Calculated properties

Compound  Symmetry  System  Functional  Result
GaAl₅P₄As₂  P3m1  neutral Al(As) center (next to 4 Al), vs. pure elements, 36 atoms/cell  DFT-PBEsol  E_form 3.7 eV
zinc-blende Ge₀.₅Si₀.₅  F-43m  -  DFT-r2SCAN  E_f 0.0 eV atom⁻¹
Th₂Ge  I4/mcm  -  DFT-r2SCAN  interband imaginary permittivity ε″ at 3 eV 13; interband imaginary permittivity ε″ at 5 eV 8.2
Zr₂Ni₂Pd₂InAl  P-4m2  -  DFT-r2SCAN  Pd NQCC (absolute value) 23.9 MHz; frequency of the uppermost Pd NQR line 7.17 MHz; electric field gradient (EFG) V_zz at indium nuclei 0.27 ×10²¹ V/m²; EFG asymmetry parameter η at the In site 0.00; In NQCC (absolute value) 5.03 MHz; frequency of the uppermost In NQR line 0.838 MHz
LiAsF₆  R-3  -  DFT-r2SCAN  mean on-site force constant Φ_ii of Li 40 N/m; mean on-site force constant Φ_ii of As 848 N/m; mean on-site force constant Φ_ii of F 192 N/m
Cs₂CaCd₂S₄  C2/m  [100] axis strained uniaxially by +2.4%  MACE-MPA-0 (machine-learned potential)  strain energy per atom 1.814 meV/atom; uniaxial stress (tension positive) 0.779 GPa
InGa₂BSb₃P  Cm  biaxially strained by -1% in the (010) plane  DFT-r2SCAN  wavenumber of the lowest-lying optical phonon at the Brillouin zone centre (negative if imaginary) 32.16 cm-1
MAX-phase Nb₂GaC  -  (0001) face, top layer Ga, then Nb  DFT-r2SCAN  work function φ 4.3 eV